Crystal, Symmetry, Functional, Net moment [μB/formula unit]
Cu2Hg3S4, No. 60, r2SCAN+rVV10, 0.00